Calculated properties

Cu2FeAsO6 (No. 1), at 300 K by r2SCAN+U => a-axis κ_ph within one 100 nm crystallite 4.8 W/m·K, intragranular κ_lat along the b axis (grain size 100 nm) 4.6 W/m·K, lattice thermal conductivity κ_L of an individual 100 nm crystallite along the c axis 4.6 W/m·K
Cd3BeTe4 (No. 121), N(Te) by r2SCAN+rVV10 with HSE06 band edges => E(0/1-) - E_VBM 0.06 eV, E_CBM - E(0/1-) 2.01 eV
Na2AgCeBr6 (No. 5) by r2SCAN+U => mean atomic volume 31.3 Å³ per atom
Pd4Tl3 (No. 148) by PET-OMAD-S (machine-learned potential) => bulk elastic modulus 116 GPa
BaAgGaSn2 (No. 119) by DFT-r2SCAN => imaginary part of the dielectric constant due to interband transitions at 3 eV 15, imaginary part of the dielectric constant due to interband transitions at 5 eV 5.2
Ba3(PSe4)(PO4) (P-1) by DFT-r2SCAN => elastic stiffness C24 -7.2 GPa, elastic stiffness C25 0.6 GPa, elastic stiffness C26 -2.5 GPa, elastic stiffness C34 -0.3 GPa, elastic stiffness C35 -4.2 GPa, elastic stiffness C36 -2.2 GPa
La2NiPt3As4 (P-4m2) by DFT-r2SCAN => plasma frequency 3.66 eV, root-mean-square Fermi velocity 6.02 ×10⁵ m/s, bulk resistivity × electron mean free path 22.8 ×10⁻¹⁶ Ω m², minimum plasma energy ħω_p 2.22 eV, ω_p,max 4.20 eV, resistivity–mean free path product along the best axis 17.2 ×10⁻¹⁶ Ω m²
HgZn3O4 (No. 31) by DFT-r2SCAN (remark: may be too low, without LO-TO splitting) => upper limit of the phonon spectrum 551 cm⁻¹
MgZnTe2 (No. 31) by r2SCAN+rVV10 => hole effective mass along [100] 0.58 m0, hole effective mass along the c axis 1.3 m0, b-axis hole mass m_h,b 1.3 m0
ZrAgZn (No. 187) by DFT-HSE06 => DOS within ~0.2 eV of E_F 0.475 states/eV per atom, mean Fermi speed 4.719 10⁵ m/s
Y2In3PuTe6 (No. 12) by r2SCAN+rVV10 => m_h* (5° from c) 0.58 m0, m* of holes at 5° from the normal to (100) 1.0 m0, b-axis hole mass m_h,b 1.2 m0
Li2CaNbF8 (I-4) by DFT-r2SCAN => electron eff. mass (ab plane) 5.8 m0